| Compound | Symmetry | Case | Theory | Remark | Result | expt. |
|---|---|---|---|---|---|---|
| CaCdInCl5 | C2/c | - | r2SCAN+rVV10 | - | formation energy -1.78 eV/atom | - |
| SrMoGeO5 | C2/c | - | HISS | - | computed gap between filled and empty levels 2.302 eV; largest spin moment on one atom 1.245 μB | - |
| Ca2Cu2Ge3 | Cmcm | - | r2SCAN | - | field gradient Vzz (Cu) 1.48 ×10²¹ V/m²; field gradient's asymmetry (Cu) 0.96; quadrupole coupling size (Cu) 7.88 MHz; highest NQR line (Cu) 4.51 MHz | - |
| chalcopyrite CuInTe2 | - | In interstitial | r2SCAN+rVV10 with HSE06 band edges | - | transition level above valence band (+2/+1) 0.52 eV; transition level below conduction band (+2/+1) 0.50 eV; transition level above valence band (+1/-1) 0.87 eV; transition level below conduction band (+1/-1) 0.15 eV | - |
| Ta2Te3 | C2/m | - | PBEsol + SOC | - | root mean square Fermi speed 0.26 ×10⁶ m/s; coupling weighted logarithmic mean phonon energy 11 meV; coupling weighted root mean square phonon energy 13 meV; lambda times mean square phonon energy 74 meV²; phonon energy below which half of lambda lies 10 meV; highest phonon energy 26 meV | - |
| VZnSe2 | P-4m2 | - | LDA | doubtful: it includes the strain energy of another functional's geometry | formation energy -0.18 eV/atom | - |
| RuP4 | C222_1 | - | LDA | - | computed band gap 0.67 eV | RuP4 (r, CdP4 type, P21/c): band gap 0.38 eV (powder, 300 to 500 K, thermal gap, twice the resistivity activation energy, resistivity vs temperature) |
| BeGeSb2 | I-42d | (101) surface, ending in half a plane of Sb over Be, from the bulk band edges | HSE06 | - | surface electron affinity 3.92 eV | - |
| ordered Sr0.5Ca0.5O | I4_1/amd | O interstitial | r2SCAN with HSE06 band edges | - | emission width at 300 K (hole capture at charge -2) 0.69 eV | - |
| rutile SnO2 | - | B diffusing interstitially, q=+3 | HSE06 | this method missed its lab check | migration barrier (along [0 0 1]) 1.02 eV | - |
| PrNi2Bi2 | P4/nmm | - | r2SCAN+rVV10 | 4f moments left out | magnetic moment 0.00 μB/atom | - |
| VMnRuGa | P4mm | - | r2SCAN | - | plasma frequency 3.39 eV; rms Fermi velocity 3.09 ×10⁵ m/s; resistivity times mean free path 16.2 ×10⁻¹⁶ Ω m²; lowest plasma frequency 1.15 eV; highest plasma frequency 4.07 eV; resistivity times mean free path along best axis 11.5 ×10⁻¹⁶ Ω m² | - |
| Mg3Ga2O6 | R3m | - | HSE06 | - | computed widest gap near the Fermi level 4.217 eV; computed gap between filled and empty levels 4.217 eV | - |
| TaRuRhGa | I-4m2 | - | r2SCAN | - | permittivity at 633 nm (ε1) 20; permittivity at 633 nm (ε2) 19 | - |
| Mn2NiRhN | P4/mmm | - | r2SCAN | - | interband ε2 (3 eV) 16; interband ε2 (5 eV) 7.4 | - |
| SrSb2B4O12 | C2/c | - | r2SCAN | - | shear modulus 36.2 GPa; Young's modulus 95.0 GPa; Poisson ratio 0.31; density 4.28 g/cm³; hydrostatic bulk modulus 79.0 GPa; universal anisotropy index 5.4 | - |